1. Ti3AlN(100) covered by TaB(010): r2SCAN+rVV10 shortest distance across 2.35 Å